Calculated properties

r2SCAN's bands fitted to HSE06's (with spin-orbit coupling) predicts that Cd2SnGeP4 in I-4 has an energy gap E_g of the band structure used, at the HSE06+SOC level of 1.51 eV.
r2SCAN's bands fitted to HSE06's (with spin-orbit coupling) predicts that HgCd2ZnSb4 in I212121 has an energy gap E_g of the band structure used, at the HSE06+SOC level of 1.19 eV.
r2SCAN's bands fitted to HSE06's (with spin-orbit coupling) gives defect chalcopyrite HgGa2S4 in I-4 an energy gap E_g of the band structure used, at the HSE06+SOC level of 2.64 eV.
r2SCAN's bands fitted to HSE06's (with spin-orbit coupling) gives ordered BeTe0.75Se0.25 in P-4m2 an energy gap E_g of the band structure used, at the HSE06+SOC level of 2.30 eV.
r2SCAN's bands fitted to HSE06's (with spin-orbit coupling) gives LaMo3O6 in P-1 (temperature: 900, bands: hse06, carriers: electrons, doping: 19) an energy gap E_g of the band structure used, at the HSE06+SOC level of 1.61 eV.
r2SCAN's bands fitted to HSE06's (with spin-orbit coupling) predicts that stannite-type Cu2CdSiTe4 (temperature: 600, bands: hse06, carriers: electrons, doping: 19) has an energy gap E_g of the band structure used, at the HSE06+SOC level of 1.09 eV.
r2SCAN's bands fitted to HSE06's (with spin-orbit coupling) gives CaZrN2 in R-3m an energy gap E_g of the band structure used, at the HSE06+SOC level of 1.38 eV.
r2SCAN's bands fitted to HSE06's (with spin-orbit coupling) predicts that half-Heusler HfIrSb in F-43m (temperature: 900, bands: hse06, carriers: holes, doping: 19) has an energy gap E_g of the band structure used, at the HSE06+SOC level of 1.52 eV.
r2SCAN's bands fitted to HSE06's (with spin-orbit coupling) gives CuCdGaS3 in Cm an energy gap E_g of the band structure used, at the HSE06+SOC level of 1.46 eV.
r2SCAN's bands fitted to HSE06's (with spin-orbit coupling) predicts that alpha-tin selenide in Pnma (temperature: 600, bands: hse06, carriers: electrons, doping: 19) has an energy gap E_g of the band structure used, at the HSE06+SOC level of 0.36 eV.